1. BiZr₂As [R3m, rhombohedral]: DFT (r2SCAN) mean Bader charge (Zr) 1.50 e, mean Bader charge (Bi) -1.18 e, mean Bader charge (As) -1.81 e
2. rutile magnesium fluoride, fluorine vacancy hopping, ion charge: -1, path: the easiest: r2SCAN on a learned potential's paths migration barrier 0.76 eV
3. Al₃Rh₄Mn [I4/mmm, tetragonal]: DFT (r2SCAN) reflectance (450 nm) 45 %, reflectance (550 nm) 48 %, reflectance (633 nm) 50 %, reflectance (650 nm) 50 %
4. Hf₃C₂As [P6₃/mmc, hexagonal]: DFT (r2SCAN) mean Bader basin volume (Hf) 12.0 Å³, mean Bader basin volume (C) 14.6 Å³, mean Bader basin volume (As) 22.6 Å³
5. LaSr₅N₄ [C2/m, monoclinic], (100) biaxial strain, ε = +0.5%: DFT (PBEsol) volume 23.5 Å³/atom
6. TaU₃Cs₂O₁₂ [C2/m, monoclinic]: r2SCAN+U mean Bader basin volume (Cs) 40.7 Å³, mean Bader basin volume (U) 14.7 Å³, mean Bader basin volume (Ta) 9.0 Å³, mean Bader basin volume (O) 16.5 Å³
7. Be2TeSe [I-42d], interstitial Be: hybrid DFT (HSE06) (remark: further charges may be stable) transition level above valence band (+2/0) 1.66 eV, transition level below conduction band (+2/0) 1.29 eV, transition level above valence band (0/-1) 2.93 eV, transition level below conduction band (0/-1) 0.02 eV
8. W₂Ba₃O₉ [R3̄c, rhombohedral], V_O center, 18e site (0.85, 0, 0.25): r2SCAN with HSE06 band edges (remark: further charges may be stable) unpaired electrons (charge +2) 0.00, unpaired electrons (charge +1) 1, unpaired electrons (charge 0) 0.00
9. low clinoferrosilite (ferrous metasilicate): r2SCAN+U mean Bader charge (Fe) 1.51 e, mean Bader charge (Si) 3.32 e, mean Bader charge (O) -1.61 e
10. Zn3WN4 [I-42m]: DFT (r2SCAN) mean phonon frequency (Zn) 175 cm-1, mean phonon frequency (W) 198 cm-1, mean phonon frequency (N) 555 cm-1
11. Sn₆NiBa₂(101̄0) surface [P3̄m1, trigonal]: DFT (r2SCAN) (remark: on (10−10), next to Ba and Sn) energy of NH3's fragments side by side in r2SCAN 0.66 eV
12. Ba2Au3Ge5 [Ibam]: DFT (r2SCAN) mean Bader basin volume (Ba) 25.3 Å³, mean Bader basin volume (Au) 25.3 Å³, mean Bader basin volume (Ge) 20.3 Å³
13. NdCrO₃ (neodymium chromite) [Pnma, orthorhombic]: r2SCAN+U (remark: 4f levels left out) energy above hull 0.0 meV/atom, density 7.02 g/cm³, net moment without 4f moments 0.00 μB per formula unit; vs observed: density 7.088 g/cm³ (perovskite, from unit-cell volume)
14. Ca₃Si₂As₄(101̄) surface [P2₁/c, monoclinic], outermost layer Si, subsurface SiAs, from the bulk band edges: DFT (r2SCAN) surface ionization energy 4.29 eV
15. MnFeAl10 [P312], double counting: fixed, bands: pbesol, kelvin: 600: PBEsol+DMFT at 600 K with a fixed double counting magnetic ions' share of the states at the poorer edge of the gap by DMFT, taken as 0 if there is no gap or a wide band sets it 0.00 %
16. ordered ScIn₀.₅Ga₀.₅O₃ [P3̄m1, trigonal], uniaxial [0001] strain of -2%: DFT (r2SCAN) lowest optical phonon at the zone centre (negative if imaginary) 76.33 cm⁻¹
17. SrNa₆Cl₈ [Fm3̄m, cubic]: r2SCAN+rVV10 mean Bader charge (Na) 0.88 e, mean Bader charge (Sr) 1.58 e, mean Bader charge (Cl) -0.86 e
18. Mn₂NiTe₂ [Ibam, orthorhombic]: r2SCAN+rVV10 distance to the next valence band of its spin 0.00 eV
19. Fe₂HfSi₂ [I4/mmm, tetragonal]: DFT (r2SCAN) interband ε2 (3 eV) 13, interband ε2 (5 eV) 9.2
20. PuFeTl₂O₈ [P1̄, triclinic]: DFT (r2SCAN) formation energy -1.47 eV/atom
21. Y₂(CN₂)₃ (yttrium carbodiimide) [C2/m, monoclinic], S_N center, 4i site at (0.01, 0, 0.24), in equilibrium with the host's decomposition products: r2SCAN with HSE06 band edges formation energy with Fermi level at valence band top (charge +1) 1.49 eV, formation energy with Fermi level at valence band top (charge 0) 4.19 eV, formation energy with Fermi level at valence band top (charge -1) 6.21 eV
22. CoScB₂ [Pnma, orthorhombic]: DFT (r2SCAN) mean Bader charge (Sc) 1.59 e, mean Bader charge (Co) -0.19 e, mean Bader charge (B) -0.70 e
23. AlZnMg₆Ba₂ [R3̄m, rhombohedral]: DFT (r2SCAN) unscreened plasma energy of free electrons 2.44 eV, least unscreened plasma energy over polarisations 1.95 eV, lowest plasmon 9.50 eV, plasmonic quality −ε1/ε2 at 633 nm 0.47, sunlight absorbed by an opaque piece 35 %, daylight through a 10 nm film 23 %
24. MoP2O7 [P21]: r2SCAN+U calculated least direct gap slope with log volume -1.42 eV, log moment slope with log volume 0.09, hydrostatic bulk modulus 56.0 GPa